DFT (PBEsol) run on Ga4InN5 (Immm, No. 71) finished: unit cell volume = 201.4 Å³, number of formula units Z = 2
HSE03 run on Ti3ZnIn2 (P4/mmm, No. 123) finished: unit cell volume = 106.7 Å³, number of formula units Z = 1
DFT (PBE) run on Pb5Si3C2 (Cm) finished: unit cell volume (Z = 2) = 485.8 Å³
MS-PBEl run on La2AgMg (Amm2) finished: unit cell volume (Z = 2) = 232.7 Å³
BLYP run on Ca8InN4 (R-3m) finished: unit cell volume (hexagonal axes) = 1038 Å³, number of formula units Z = 3
PET-OMat-S (machine-learned potential) run on Li2MgCdN2 (R3m) finished: unit cell volume (hexagonal axes) = 210.7 Å³, number of atoms in the cell = 18
r2SCAN meta-GGA run on MgNb (Pm-3m) finished: unit cell volume (Z = 1) = 37.56 Å³
r2SCAN+D3(BJ) run on AgAsCO (P21/m, No. 11) finished: unit cell volume = 163.3 Å³, number of formula units Z = 2, volume per atom = 20.41 Å³
r2SCAN meta-GGA run on cubic trisilicon tetranitride finished: unit cell volume (Z = 8) = 462.0 Å³
DFT (PBEsol) run on HgAl2Se4 (C2) finished: unit cell volume (Z = 2) = 354.9 Å³, volume per atom = 25.35 Å³
r2SCAN meta-GGA run on In2Ga2AlSb5 (C222, No. 21) finished: unit cell volume = 1258 Å³, number of formula units Z = 4
r2SCAN meta-GGA run on YSbO4 (P21/c, No. 14) finished: unit cell volume (Z = 4) = 305.5 Å³
DFT (PBEsol) run on AuCuO4 (Amm2) finished: unit cell volume (12 atoms) = 131.2 Å³
HSE06 hybrid DFT run on Pb6CdSe7 (I4/mmm, No. 139) finished: unit cell volume (28 atoms) = 803.1 Å³
AM05 run on RbZn2BO3F2 (R32, No. 155) finished: unit cell volume (hexagonal axes) = 463.6 Å³, number of formula units Z = 3
non-SCC DFTB (tight binding) run on silicon(IV) oxide (SiO2) (Pna21, No. 33) finished: unit cell volume (12 atoms) = 167.2 Å³, volume per atom = 13.93 Å³